Calculated properties

tetragonal Al2GeSe (space group I-42d) (at T = 600 K) was studied in r²SCAN, where its a-axis lattice thermal conductivity equals 10 W/(m·K), its LTC along the b-axis equals 10 W/(m·K) and its κL along c equals 9.9 W/(m·K). orthorhombic indium niobate (space group Pnc2) (at T = 300 K) was studied in r²SCAN, where its a-axis lattice thermal conductivity equals 10 W/(m·K), its LTC along the b-axis equals 9.2 W/(m·K) and its κL along c equals 6.6 W/(m·K).